Calculated properties

At the DFT (r2SCAN) level, orthorhombic CaWON<sub>2</sub> (Pmc2<sub>1</sub>, orthorhombic) shows a nearest neighbours (W–N) of 1.79 Å, a nearest neighbours (W–O) of 1.91 Å and a nearest neighbours (Ca–N) of 2.40 Å.

At the r2SCAN+rVV10 level, orthorhombic SrPoS<sub>3</sub> (Pna2<sub>1</sub>, orthorhombic) shows a nearest neighbours (Po–S) of 2.53 Å and a nearest neighbours (Sr–S) of 2.96 Å.